crystal & symmetry & theory & remark & result \\
\hline
CsVN$_{2}$ & #141 & MACE-MPA-0 (machine-learned potential) & - & unit cell volume 296.1 Å³; number of atoms in the cell 16 \\
KCdAsBr6 & P312 & r2SCAN+rVV10 & - & unit cell volume 294.9 Å³; number of formula units Z 1 \\
ZrSiO$_{4}$ & #216 & MACE-MPA-0+D3(BJ) (machine-learned potential) & - & unit cell volume (24 atoms) 575.5 Å³ \\
NiGe$_{2}$ & #12 & r²SCAN & - & unit cell volume 180.0 Å³; number of atoms in the cell 12 \\
Na$_{2}$ClF & #123 & PBE+D3(BJ) & - & unit cell volume 70.81 Å³; number of atoms in the cell 4; volume per atom 17.70 Å³ \\
full-Heusler TiFe$_{2}$Si & - & PET-OMat-S (machine-learned potential) & - & unit cell volume 183.8 Å³; number of atoms in the cell 16 \\
KTaO$_{3}$ & #38 & PET-OMAD-S (machine-learned potential) & - & unit cell volume (10 atoms) 126.6 Å³ \\
SbTeSe & #2 & r²SCAN & doubtful & unit cell volume (6 atoms) 191.0 Å³; volume per atom 31.83 Å³ \\
Sm2LuO4I & Cmcm & PBE & - & unit cell volume (Z = 4) 599.0 Å³ \\
PtNi2In & I-4m2 & MS-PBEl & - & unit cell volume 110.8 Å³; number of atoms in the cell 8 \\
La2Mn2O3Se2 & I4/mmm & PBEsol & not the ground state & unit cell volume (Z = 2) 303.9 Å³ \\
Si13C12N & R3 & r²SCAN & - & unit cell volume (hexagonal axes) 797.2 Å³; number of atoms in the cell 78 \\